First-principles data

| compound | space group | method | result |
|---|---|---|---|
| Pb₃CdTe₄ | Cmmm | GFN1-xTB (tight binding) | volume of the unit cell 476.6 Å³; number of atoms in the cell 16; volume per atom 29.79 Å³ |
| CaIrGe | P4/nmm | DFT-r2SCAN | volume of the unit cell 121.4 Å³; number of formula units Z 2; volume per atom 20.24 Å³ |
| AgAlSe2 | P42/m | DFT-PBEsol | cell volume (Z = 2) 224.5 Å³ |
| Cs₃AlF₆ | I4/mmm | SevenNet-l3i5+D3(BJ) (machine-learned potential) | unit cell volume 416.6 Å³; number of atoms in the cell 20; volume per atom 20.83 Å³ |
| NaLi₂Np₃S₆ | C2/m | DFT-r2SCAN | conventional cell volume (Z = 2) 541.7 Å³ |
| BaSn₅ | P6/mmm | rVV10 | volume of the conventional unit cell 188.7 Å³; number of formula units Z 1; volume per atom 31.45 Å³ |
| ZrPtSb | Pnma | PET-OMat-S (machine-learned potential) | volume of the unit cell (12 atoms) 240.1 Å³ |
| TaGaSeCl₄ | C2 | vdW-DF2 | unit cell volume 417.7 Å³; number of atoms in the cell 14 |
| Zn₂AlTeCl₅ | P1 | r²SCAN+rVV10 | volume of the unit cell (Z = 1) 244.9 Å³; volume per atom 27.21 Å³ |
| BaCu₂AlS₄ | I-42m | DFT-r2SCAN | volume of the unit cell 335.9 Å³; number of atoms in the cell 16 |
| TmYAg2 | Fm-3m | DFT-PBE | cell volume V 388.1 Å³; number of formula units Z 4 |
| In₄PSb₃ | R3m | PET-OMAD-S (machine-learned potential) | unit cell volume (hexagonal axes) 771.8 Å³; number of formula units Z 3 |
| K₂LaAcO₄ | P2/m | DFT-r2SCAN | volume of the unit cell (8 atoms) 155.0 Å³ |
| tetragonal spinel LiZnNbO4 | P4322 | B3LYP | cell volume 317.8 Å³; number of atoms in the cell 28 |
| Rb2LiYCl6 | Fm-3m | r²SCAN+rVV10 | unit cell volume (Z = 4) 1077 Å³ |
| CuGa3P2S2 | Pmc21 | DFT-HSE06 | volume of the conventional unit cell 315.5 Å³; number of formula units Z 2 |
| Nb₃S₂Te₄ | P3m1 | rev-vdW-DF2 | unit cell volume (Z = 1) 219.8 Å³ |
| Cd₃SnSe₂Te₂ | Fmm2 | MACE-MPA-0 (machine-learned potential) | unit cell volume 887.4 Å³; number of atoms in the cell 32 |
| C14 ScFe₂ | - | revPBE | cell volume 173.3 Å³; number of atoms in the cell 12 |
| Y₂Ni₄GaGe₃ | P-4m2 | DFT-r2SCAN | unit cell volume (Z = 1) 157.5 Å³ |
| Y₂RuRhGe₂ | Pmc2₁ | DFT-r2SCAN | unit cell volume (Z = 2) 224.0 Å³ |
| Ti₃CoSi₄ | Pm | DFT-PBEsol | unit cell volume (8 atoms) 109.5 Å³; volume per atom 13.68 Å³ |
| Cu3Au-type Pt₃Zn | - | PW91 | cell volume V (Z = 1) 60.77 Å³ |
| CaB2SnO6 | R-3 | HISS | unit-cell volume (hexagonal axes) 326.5 Å³; number of formula units Z 3 |